Computed values

Gd2OS2 in P21/c was studied in DFT-r2SCAN, where its √⟨u_a²⟩ of Gd at 298 K equals 0.078 Å, its Gd rms displacement from equilibrium along b, ⟨u_b²⟩^(1/2), at 298 K equals 0.076 Å, its u$_{rms}$,∥c(Gd, 298 K) equals 0.077 Å, its √⟨u_a²⟩ of O at 298 K equals 0.080 Å, its O rms displacement from equilibrium along b, ⟨u_b²⟩^(1/2), at 298 K equals 0.080 Å and its u$_{rms}$,∥c(O, 298 K) equals 0.082 Å.